| crystal | space group | method | magnetic moment [μB/atom] |
|---|---|---|---|
| NaSn | I2_13 | r²SCAN | 0.00 |